Simulation summary

Calculations on tetragonal AgTmTe2 with r²SCAN yield a unit cell volume (Z = 2) of 231.6 Å³.

With GGA-PBEsol, we obtain for Ti2PtPdGa2 in P-6m2 a unit cell volume of 89.16 Å³, a number of atoms in the cell of 6 and a volume per atom of 14.86 Å³.

With HSEsol, we obtain for ReHf3Sr24O32 in Pm-3m a unit cell volume of 1004 Å³ and a number of formula units Z of 1.

With r²SCAN, we obtain for RhCr2S4 in Fd-3m a unit cell volume (Z = 8) of 983.4 Å³.

Calculations on Au2PtCs4 in Pnma with r²SCAN yield a unit cell volume (28 atoms) of 1178 Å³.

Calculations on 4H-zinc monosulfide with PBE+D3(BJ) yield a unit cell volume (Z = 4) of 155.4 Å³.

Calculations on hafnium germanate in I4_1/a with r²SCAN yield a unit cell volume of 246.1 Å³ and a number of atoms in the cell of 24.

Calculations on AlMo6Ti2 in C2/m with r²SCAN yield a unit cell volume (18 atoms) of 281.2 Å³.

With r²SCAN, we obtain for Co3NiGe3Si in R3 a unit cell volume (hexagonal axes) of 282.1 Å³, a number of formula units Z of 3 and a volume per atom of 11.75 Å³.

Calculations on silicon(IV) oxide in P6_3/mmc with GGA-PBE yield a unit cell volume of 386.6 Å³ and a number of atoms in the cell of 18.

With PET-OMat-S+D3(BJ) (machine-learned potential), we obtain for MgCdTe2 in I-42d a unit cell volume of 541.0 Å³ and a number of atoms in the cell of 16.

Calculations on PdCu6Al7 in P2/m with r²SCAN yield a unit cell volume of 183.2 Å³, a number of atoms in the cell of 14 and a volume per atom of 13.08 Å³.

With AM05, we obtain for cubic titanium(II) hydride a unit cell volume of 83.64 Å³ and a number of formula units Z of 4.

Calculations on CoMnGe in I4mm with SevenNet-l3i5 (machine-learned potential) (remark: doubtful: it relaxed to a cell whose proportions differ from the given one's by over 8%) yield a unit cell volume of 75.55 Å³ and a number of formula units Z of 2.

With GGA-PBE, we obtain for Be5MgN4 in P2/m a unit cell volume (20 atoms) of 146.0 Å³ and a volume per atom of 7.300 Å³.

With r2SCAN+rVV10, we obtain for In2ZnTeS3 in P2/m a unit cell volume (Z = 2) of 355.3 Å³ and a volume per atom of 25.38 Å³.